First-principles data

Task: estimate the r2SCAN+rVV10 result for LaSr₃Ba₂Te₆ (C2/m, #12).
Answer: total DOS at the Fermi energy calculated with SOC 0.26 per eV per atom

Q: What does r²SCAN give for SnIrRuZr (I4̄m2, #119)?
A: The total DOS at the Fermi energy calculated with SOC is 0.26 per eV per atom.